{"compound": "orthorhombic BeZn₃S₂Te₂", "space_group": "Amm2", "method": "DFT-PBEsol", "remark": "doubtful", "static dielectric constant": 10.4}